C36H12F4N4 in P-1 by r²SCAN+rVV10 => mean Bader basin volume V_Bader of C 9.5 Å³, mean Bader basin volume V_Bader of H 6.7 Å³, mean Bader basin volume V_Bader of N 22.9 Å³, mean Bader basin volume V_Bader of F 14.4 Å³
hexagonal LaYPt4In2 in P-6m2 by r2SCAN => mean Bader basin volume V_Bader of La 20.6 Å³, mean Bader basin volume V_Bader of Y 14.6 Å³, mean Bader basin volume V_Bader of Pt 24.1 Å³, mean Bader basin volume V_Bader of In 18.6 Å³
orthorhombic NbPtB in Cmcm by r2SCAN => mean Bader basin volume V_Bader of Nb 11.7 Å³, mean Bader basin volume V_Bader of Pt 17.7 Å³, mean Bader basin volume V_Bader of B 8.6 Å³
monoclinic Rb2CaThS4 in P2/m by r²SCAN+rVV10 => mean Bader basin volume V_Bader of Rb 27.9 Å³, mean Bader basin volume V_Bader of Ca 13.7 Å³, mean Bader basin volume V_Bader of Th 21.1 Å³, mean Bader basin volume V_Bader of S 34.8 Å³
triclinic C11H16O5 in P-1 by r²SCAN+rVV10 => mean Bader basin volume V_Bader of C 7.3 Å³, mean Bader basin volume V_Bader of H 6.4 Å³, mean Bader basin volume V_Bader of O 14.7 Å³
rhombohedral Cs3Rb3MnCl8 in R-3m by r²SCAN+U+rVV10 => mean Bader basin volume V_Bader of Cs 38.3 Å³, mean Bader basin volume V_Bader of Rb 28.3 Å³, mean Bader basin volume V_Bader of Mn 11.9 Å³, mean Bader basin volume V_Bader of Cl 35.8 Å³
SrAu5In in I-4m2 by r2SCAN => mean Bader basin volume V_Bader of Sr 17.5 Å³, mean Bader basin volume V_Bader of Au 22.2 Å³, mean Bader basin volume V_Bader of In 16.7 Å³
tetragonal HfZr2Pd4Sb4 in I-42m by r2SCAN => mean Bader basin volume V_Bader of Hf 15.0 Å³, mean Bader basin volume V_Bader of Zr 15.0 Å³, mean Bader basin volume V_Bader of Pd 22.6 Å³, mean Bader basin volume V_Bader of Sb 28.9 Å³
trigonal CsLiPuBr6 in P-31c by r²SCAN+U => mean Bader basin volume V_Bader of Cs 40.2 Å³, mean Bader basin volume V_Bader of Li 4.1 Å³, mean Bader basin volume V_Bader of Pu 19.2 Å³, mean Bader basin volume V_Bader of Br 41.8 Å³
type K Eu2Si2O7 by r2SCAN => mean Bader basin volume V_Bader of Eu 14.9 Å³, mean Bader basin volume V_Bader of Si 2.8 Å³, mean Bader basin volume V_Bader of O 13.9 Å³
orthorhombic CuAu14Al in Amm2 by r2SCAN => mean Bader basin volume V_Bader of Cu 11.7 Å³, mean Bader basin volume V_Bader of Au 18.1 Å³, mean Bader basin volume V_Bader of Al 7.5 Å³
orthorhombic TiZn5 in Cmmm by r2SCAN => mean Bader basin volume V_Bader of Ti 11.2 Å³, mean Bader basin volume V_Bader of Zn 15.1 Å³
orthorhombic Y2B3C in Pmm2 by r2SCAN => mean Bader basin volume V_Bader of Y 13.3 Å³, mean Bader basin volume V_Bader of B 9.5 Å³, mean Bader basin volume V_Bader of C 13.1 Å³
orthorhombic Zr2Pt5Si3 in Cmc21 by r2SCAN => mean Bader basin volume V_Bader of Zr 13.0 Å³, mean Bader basin volume V_Bader of Pt 20.4 Å³, mean Bader basin volume V_Bader of Si 10.4 Å³
C14H12CdN6O2S2 in P21/c by r²SCAN+rVV10 => mean Bader basin volume V_Bader of Cd 15.5 Å³, mean Bader basin volume V_Bader of C 9.7 Å³, mean Bader basin volume V_Bader of O 17.8 Å³, mean Bader basin volume V_Bader of N 16.7 Å³, mean Bader basin volume V_Bader of H 4.8 Å³, mean Bader basin volume V_Bader of S 30.6 Å³
cubic elpasolite Cs2KYF6 by r2SCAN => mean Bader basin volume V_Bader of Cs 36.8 Å³, mean Bader basin volume V_Bader of K 18.1 Å³, mean Bader basin volume V_Bader of Y 12.0 Å³, mean Bader basin volume V_Bader of F 17.7 Å³
V2NiRu in P4/mmm by r2SCAN => mean Bader basin volume V_Bader of V 9.9 Å³, mean Bader basin volume V_Bader of Ni 13.2 Å³, mean Bader basin volume V_Bader of Ru 17.3 Å³
rhombohedral Fe3SnGe in R-3m by r2SCAN => mean Bader basin volume V_Bader of Fe 11.9 Å³, mean Bader basin volume V_Bader of Sn 22.5 Å³, mean Bader basin volume V_Bader of Ge 18.2 Å³
monoclinic C12H15ClO3S in C2 by r²SCAN+rVV10 => mean Bader basin volume V_Bader of C 9.4 Å³, mean Bader basin volume V_Bader of H 6.6 Å³, mean Bader basin volume V_Bader of O 15.6 Å³, mean Bader basin volume V_Bader of S 16.8 Å³, mean Bader basin volume V_Bader of Cl 29.4 Å³
CaSc2PaS6 in R3 by r2SCAN => mean Bader basin volume V_Bader of Ca 13.9 Å³, mean Bader basin volume V_Bader of Sc 10.3 Å³, mean Bader basin volume V_Bader of Pa 20.9 Å³, mean Bader basin volume V_Bader of S 30.1 Å³
rhombohedral Ca2Pd3In in R-3m by r2SCAN => mean Bader basin volume V_Bader of Ca 14.2 Å³, mean Bader basin volume V_Bader of Pd 23.9 Å³, mean Bader basin volume V_Bader of In 21.4 Å³
PaPdSi in P3m1 by r2SCAN => mean Bader basin volume V_Bader of Pa 20.6 Å³, mean Bader basin volume V_Bader of Pd 20.3 Å³, mean Bader basin volume V_Bader of Si 17.3 Å³
rhombohedral In6Ga8Sn in R-3 by r2SCAN => mean Bader basin volume V_Bader of In 24.8 Å³, mean Bader basin volume V_Bader of Ga 22.0 Å³, mean Bader basin volume V_Bader of Sn 29.8 Å³
rhombohedral MgZn2Fe3O8 in R-3m by r²SCAN+U => mean Bader basin volume V_Bader of Mg 4.4 Å³, mean Bader basin volume V_Bader of Zn 10.7 Å³, mean Bader basin volume V_Bader of Fe 7.3 Å³, mean Bader basin volume V_Bader of O 12.6 Å³